Calculated properties

According to r2SCAN+rVV10, monoclinic Bi3S2Se2 in #12 has a total magnetic moment of 0.00 μB per formula unit.
According to PBEsol+SOC, monoclinic CoLi4S7Sn2 in #5 (remark: another spin order may be lower) has a total magnetic moment of 3.00 μB per formula unit.
According to HSE06 hybrid DFT, tetragonal AlBaLaO5Sr in #129 has a total magnetic moment of 0.00 μB per formula unit.
At the rev-vdW-DF2 level, orthorhombic Mo2S3 in #42 shows a total magnetic moment of 0.00 μB per formula unit.
According to r2SCAN+rVV10, cubic La4OTe4 in #215 has a total magnetic moment of 0.00 μB per formula unit.
According to r2SCAN meta-GGA, tetragonal Cu2MgSnTe4 in #82 has a total magnetic moment of 0.00 μB per formula unit.
According to DFT (PBE), Cr12AsP6 in P-6 has a total magnetic moment of 0.02 μB per formula unit.
According to DFT (PBE), orthorhombic BMn in #63 has a total magnetic moment of 1.7 μB per formula unit.
At the r2SCAN meta-GGA level, cubic CoIrSiTi in #216 (remark: not the ground state) shows a total magnetic moment of 2.0 μB per formula unit.
At the r2SCAN+rVV10 level, CoV3O6 in R3 shows a total magnetic moment of 2.0 μB per formula unit.
At the HSE06 hybrid DFT level, orthorhombic BaHf4N6 in #63 shows a total magnetic moment of 0.00 μB per formula unit.
At the r2SCAN meta-GGA level, hexagonal CoMoP in #189 shows a total magnetic moment of 0.20 μB per formula unit.
At the r2SCAN+rVV10 level, monoclinic AsDySb2Se6 in #11 (remark: 4f moments left out) shows a total magnetic moment of 0.00 μB per formula unit.
At the r2SCAN+rVV10 level, hexagonal BaBiK3Te in #187 shows a total magnetic moment of 0.00 μB per formula unit.
At the r2SCAN meta-GGA level, Zr2Zn3Ga3 in Pmmm shows a total magnetic moment of 0.00 μB per formula unit.
According to PBE0, Magnéli phase O29W10 has a total magnetic moment of 0.00 μB per formula unit.
At the HISS level, K2Pd2CoS4 in Fmmm (remark: other calculations of this phase find no net moment) shows a total magnetic moment of 1.00 μB per formula unit.
According to HSE12, cubic AgNi7 in #225 (remark: doubtful: the run may have ended in a false, metastable or unconverged electronic or spin state; another spin order may be lower) has a total magnetic moment of 5.32 μB per formula unit.
At the DFT (PBE) level, tetragonal Cs2Hg2MgTe4 in #122 shows a total magnetic moment of 0.00 μB per formula unit.
According to DFT (PBEsol), orthorhombic F4MnZn in #18 (remark: another spin order may be lower) has a total magnetic moment of 5.00 μB per formula unit.
According to r2SCAN meta-GGA, cubic Co4Hf3V in #229 (remark: another spin order may be lower) has a total magnetic moment of 5.24 μB per formula unit.
At the r2SCAN meta-GGA level, tetragonal MoO6PbTe in #113 shows a total magnetic moment of 0.00 μB per formula unit.
At the r2SCAN meta-GGA level, trigonal Cu3Ga2Pd4 in #164 shows a total magnetic moment of 0.00 μB per formula unit.
According to r2SCAN+rVV10, GeS in R3m has a total magnetic moment of 0.00 μB per formula unit.
According to r2SCAN meta-GGA, orthorhombic B12Si2Sm3 in #65 (remark: 4f moments left out) has a total magnetic moment of 0.00 μB per formula unit.
At the r2SCAN+rVV10 level, orthorhombic AsSmTe in #62 (remark: 4f moments left out) shows a total magnetic moment of 0.00 μB per formula unit.
At the HSE06 hybrid DFT level, orthorhombic Hf2Lu2O7 in #40 shows a total magnetic moment of 0.00 μB per formula unit.
At the r2SCAN meta-GGA level, ScGa4N5 in R3m shows a total magnetic moment of 0.00 μB per formula unit.
According to DFT (PBEsol), cubic CdEuHgPd in #216 (remark: another spin order may be lower) has a total magnetic moment of 6.91 μB per formula unit.
At the r2SCAN+rVV10 level, orthorhombic CrO3Sc in #62 shows a total magnetic moment of 0.00 μB per formula unit.
At the r2SCAN meta-GGA level, MnPtAl2 in I4/mmm shows a total magnetic moment of 0.00 μB per formula unit.
At the HSE06 hybrid DFT level, monoclinic Mg7Mn2O10 in #5 (remark: the magnetic order is undecided) shows a total magnetic moment of 0.00 μB per formula unit.